## orthorhombic Rh3Fe8Mn (space group Pmmm)
DFT (r2SCAN) results
average volume per atom: 12.8 Å³ per atom